We ran GGA-PBE on 24R-ZnS and found that its unit cell volume (hexagonal axes, Z = 24) is 964.9 Å³ and its volume per atom is 20.10 Å³.

When Al1 Ge1 Ti3 in Pm-3m is calculated with GGA-PBE, the cell volume V (Z = 1) is 102.1 Å³ and the volume per atom is 20.42 Å³.

We ran PBE+U on AgCoCrO4 in Imma and found that its cell volume V (28 atoms) is 329.6 Å³.

When In32 S32 Sn7 Te1 in R3 is calculated with HSEsol, the conventional cell volume (hexagonal axes) is 5709 Å³, the number of formula units Z is 3 and the volume per atom is 26.43 Å³.

When C5N4 in R3c is calculated with PBEsol+D3(BJ), the cell volume (hexagonal axes, 54 atoms) is 732.9 Å³.

When La5AgS8 in F-43m is calculated with r²SCAN, the unit cell volume (56 atoms) is 1701 Å³.

When TaNb3 in Fm-3m is calculated with GGA-PBEsol, the cell volume is 280.4 Å³ and the number of formula units Z is 4.

When Au2 La1 Li1 P2 in P-3m1 is calculated with r²SCAN, the unit cell volume (6 atoms) is 115.1 Å³.

When Al1 Ga1 In2 N4 in Pm is calculated with GGA-PBEsol, the cell volume V is 105.2 Å³ and the number of formula units Z is 1.

We ran r²SCAN on N2 Nb1 Ta1 in Imm2 and found that its volume of the unit cell is 86.70 Å³ and its number of formula units Z is 2.

We ran GGA-PBEsol on Cs1 I6 Rb1 Sn1 in P4/nmm and found that its unit cell volume (Z = 2) is 760.7 Å³.

When defect chalcopyrite HgGa2Se4 in I-4 is calculated with PET-MAD-S 1.6 (machine-learned potential), the volume of the unit cell (14 atoms) is 366.4 Å³.

When Pd8 Sc1 in I4/mmm is calculated with r²SCAN, the unit cell volume (18 atoms) is 274.5 Å³.

When nickeline (NiAs) in P6_3/mmc is calculated with GGA-PBE, the volume of the conventional unit cell (4 atoms) is 58.22 Å³.

When Cl6 Ir1 Li1 Rb2 in I4/m is calculated with SG4, the unit-cell volume is 479.7 Å³ and the number of atoms in the cell is 20.

When Ga1 K1 O4 Si1 in P6_3 is calculated with GGA-PBE, the unit cell volume (14 atoms) is 215.7 Å³.

We ran GGA-PBEsol on Hf2 O7 Pb1 Zr1 in P2_1/m and found that its volume of the conventional unit cell is 316.4 Å³ and its number of atoms in the cell is 22.

When Cu1 Ge1 Sr1 in P6_3/mmc is calculated with PET-MAD-S 1.6 (machine-learned potential), the unit cell volume is 139.6 Å³, the number of atoms in the cell is 6 and the volume per atom is 23.26 Å³.

When Ba3 Hf1 N6 Ti2 in P4/nmm is calculated with r²SCAN, the conventional cell volume is 399.1 Å³, the number of formula units Z is 2 and the volume per atom is 16.63 Å³.

When C1 V3 in Pnma is calculated with GGA-PBEsol, the volume of the conventional unit cell (Z = 4) is 172.0 Å³.

We ran r2SCAN+D3(BJ) on Rh1 S8 Sb3 in R-3m and found that its unit cell volume (hexagonal axes) is 782.2 Å³, its number of atoms in the cell is 36 and its volume per atom is 21.73 Å³.

When As1 Ge1 K1 in R3m is calculated with r²SCAN, the unit cell volume (hexagonal axes) is 245.9 Å³, the number of formula units Z is 3 and the volume per atom is 27.33 Å³.

When Cs2 Na2 O11 P2 Tc2 in P6_3/m is calculated with HSE06, the conventional cell volume (Z = 2) is 621.7 Å³.

We ran r2SCAN+rVV10 on proustite Ag3AsS3 and found that its unit cell volume (hexagonal axes) is 876.5 Å³ and its number of atoms in the cell is 42.